crystal & symmetry & case & functional & remark & result \\
\hline
GeSiSe3 & C2/m & - & r2SCAN+SOC & The undoped crystal's own electrons and holes change the coefficient by 10 μV/K or more up to 10¹⁸ per cm³ at 900 K, and the second set's often at heavier doping and lower temperature too. Those values hang on the gap, and on giving electrons and holes the same relaxation time. r2SCAN usually makes a gap too narrow. HSE06 gives these bands a gap of 1.55 eV & intrinsic carrier concentration n_i at T = 600 K 2.2e+15 cm⁻³; intrinsic carrier concentration n_i at T = 900 K 1.4e+17 cm⁻³ \\
Ag5Au2In & Pbam & - & DFT-r2SCAN & - & intraband plasma frequency 6.91 eV; √⟨v_F²⟩ 11.3 ×10⁵ m/s; interconnect figure of merit ρλ 12.2 ×10⁻¹⁶ Ω m²; minimum plasma frequency 6.56 eV; maximum Drude plasma frequency 7.23 eV; product of resistivity and electron mean free path along the most favourable axis 11.2 ×10⁻¹⁶ Ω m² \\
TiMo4Ge3 & I4/mmm & - & BEEF-vdW & - & atomic volume 15.5 Å^3/atom \\
RuFe2AlC & P4/mmm & moments aligned in the same direction & DFT-PBEsol & - & net magnetic moment μ 0.56 μ_B/atom \\
Zr9In2Sn & P4/mmm & - & DFT-r2SCAN & - & compression modulus 102 GPa \\
SnSe2 & I-42d & -4.5% strain along the [110] axis, no transverse cell relaxation & vdW-DF2 & doubtful: it relaxed to a cell whose proportions differ from the given one's by over 8% & min. optical phonon freq. at Γ (imag. as negative) 17.21 cm^-1 \\
Pd8ZnSb2 & Immm & - & DFT-r2SCAN & - & average net Bader charge per Pd atom -0.23 e; average net Bader charge per Zn atom 0.53 e; average net Bader charge per Sb atom 0.66 e \\
rocksalt CdS & Fm-3m & hydrogen interstitial defect, at the chemical potential limit most favorable to the defect & r2SCAN with HSE06 band edges & - & midgap formation energy 0.97 eV \\